Computed values

compound & space group & method & remark & total spin moment [μB per formula unit] \\
\hline
Ba6 Na4 Rb2 Sr3 Te12 & P-3m1 & rev-vdW-DF2 & - & 0.00 \\
cesium dicyanamide & Ima2 & r2SCAN & - & 0.00 \\
Fe3 Pb1 Te2 & P63/mmc & rVV10+SOC & another spin order may be lower & 6.84 \\
Br1 Cl6 Sb1 & C2/m & optB86b-vdW & - & 0.00 \\
F6 Ge1 Ni1 & R-3 & r2SCAN+U & - & 0.00 \\
As1 La2 Rh4 Sb3 & P-4m2 & r2SCAN & - & 0.00 \\
Ba1 Cl4 Pt1 & P42/mmc & r2SCAN & - & 0.00 \\
Cl7 Mg2 Rb3 & I4/mmm & r2SCAN+rVV10 & - & 0.00 \\
O13 Sr2 Ti6 & C2/m & r2SCAN+U & - & 0.00 \\
Co1 Cu1 La1 Sn2 & P4/nmm & PBE & - & 0.00 \\
Rh2Fe3 & I4/mmm & r2SCAN+rVV10 & - & 11.51 \\
Co1 Nb1 V4 & F-43m & GAM & another spin order may be lower & 2.21 \\
La3 Mo1 O6 & C2/m & r2SCAN & - & 0.00 \\
Al2 Co1 & Fd-3m & r2SCAN & - & 0.00 \\
F4 Fe1 Li1 & Cmmm & PBE0 & - & 0.00 \\
CH3NCl5 & P-3m1 & r2SCAN+D4 & - & 0.00 \\
Mn4NiIr3 & I4/mmm & HSE06 & another spin order may be lower & 17.21 \\
B1 Re1 & P-6m2 & r2SCAN & - & 0.00 \\
Mg3 N1 Zn1 & Pm-3m & r2SCAN+rVV10 & - & 0.00 \\
F3 Li1 Mg1 & C2/m & PBE0 & - & 0.00 \\
Lu4Al2O9 & P21/c & HSE06 & - & 0.00 \\
Ni1 Pd1 & R-3m & PBEsol & - & 1.06 \\
Mn3 O6 Sr1 & Cc & r2SCAN+U & - & 11.0 \\
Mn4 P2 Se1 & I-4m2 & r2SCAN+rVV10 & - & 0.00 \\
Bi2 Mn3 O11 Y1 & Pn-3 & r2SCAN & - & 8.00 \\
CrMoSi2C4 & P3m1 & r2SCAN & another spin order may be lower & 1.28 \\
LiAc2AgO4 & P4/mmm & r2SCANh & - & 0.00 \\
As1 Co1 Hf2 Mg1 Ni2 Sb2 & P3m1 & r2SCAN & - & 0.00 \\
Co3 Ir3 Mo2 & Pm & MS2 & other calculations of this phase find no net moment & 3.54 \\
Bi1 F7 Sb1 & P1 & HSE06 & - & 0.00 \\
Mn2InGa & P4/mmm & PBEsol+SOC & another spin order may be lower & 5.26 \\
Cd1 In4 Se8 Zn1 & F-43m & r2SCAN+rVV10 & - & 0.00 \\